First-principles data

Task: estimate the DFT (r2SCAN) result for orthorhombic Y2Ge3 (#71).
Answer: total spin moment per formula unit 0.00 μB

Q: What does DFT (PBEsol) give for tetragonal Ni3InGa2 (#123)?
A: The magnetic moment is 0.00 μB/formula unit.

Task: estimate the hybrid DFT (HSE06) result for monoclinic Ag2Cu2TeO6 (#12) (remark: not the ground state).
Answer: net magnetic moment 2.00 μB per formula unit

Q: What does DFT (PBE) give for Nb4CoP (P4/mcc)?
A: The magnetic moment is 0.00 μB per formula unit.

Q: What does DFT (r2SCAN) give for Eu2CuBe3Ge4 (P-4m2)?
A: The magnetic moment is 0.00 μB per formula unit.

Task: estimate the r2SCAN+rVV10 result for monoclinic CuInSe2 (#15).
Answer: magnetic moment 0.00 μB per formula unit

Q: What does r2SCAN+rVV10 give for orthorhombic KW3Te3 (#62)?
A: The total spin moment per formula unit is 0.00 μB.

Task: estimate the DFT (r2SCAN) result for hexagonal Ba3BiN (#194).
Answer: total spin moment 0.00 μB per formula unit

Q: What does r2SCAN+rVV10 give for rhombohedral TlTbSe2 (#166) (remark: 4f moments left out)?
A: The magnetic moment is 0.00 μB/formula unit.

Task: estimate the hybrid DFT (HSE06) result for orthorhombic Cd8GeSi3O16 (#21).
Answer: total spin moment per formula unit 0.00 μB

Q: What does r2SCAN+rVV10 give for rhombohedral NiMnTe3 (#148) (remark: the magnetic order is undecided)?
A: The net magnetic moment per formula unit is 3.37 μB.

Q: What does HSE12s give for monoclinic MgSnFeF6 (#5)?
A: The total magnetic moment is 4.00 μB/formula unit.

Task: estimate the LDA (VWN) result for MnTe2 (Fd-3m).
Answer: net magnetic moment per formula unit 2.91 μB

Q: What does DFT (r2SCAN) give for cubic KBH4 (F-43m)?
A: The magnetic moment per formula unit is 0.00 μB.

Task: estimate the r2SCAN+rVV10 result for Ba3Zn2O5 (P21/m).
Answer: magnetic moment 0.00 μB/formula unit

Task: estimate the LAK result for orthorhombic Co3Pd3Ni2 (#25) (remark: another spin order may be lower).
Answer: magnetic moment per formula unit 8.47 μB

Q: What does BEEF-vdW give for orthorhombic Fe3CuPtNi7 (#47) (remark: another spin order may be lower)?
A: The net magnetic moment is 13.62 μB/formula unit.

Q: What does r2SCAN+rVV10 give for trigonal SrMg2As2 (#164)?
A: The net moment is 0.00 μB/formula unit.

Task: estimate the DFT (r2SCAN) result for rhombohedral CuMoF6 (#148) (remark: another spin order may be lower).
Answer: magnetic moment per formula unit 1.00 μB

Q: What does r2SCAN+rVV10 give for CoAgAs (I4/mmm)?
A: The magnetic moment per formula unit is 0.00 μB.

Q: What does DFT (r2SCAN) give for tetragonal Zn3Al2Cr12Se24 (#119)?
A: The total spin moment is 36.00 μB per formula unit.

Task: estimate the r2SCAN+rVV10 result for triclinic GdSc30NbTe16S32 (#1) (remark: the magnetic order is undecided).
Answer: total magnetic moment per formula unit 5.00 μB

Q: What does DFT (r2SCAN) give for monoclinic Zn5Al2S8 (#5)?
A: The net magnetic moment per formula unit is 0.00 μB.

Task: estimate the rev-vdW-DF2 result for trigonal Ta2WTe6 (#156).
Answer: net moment 0.00 μB/formula unit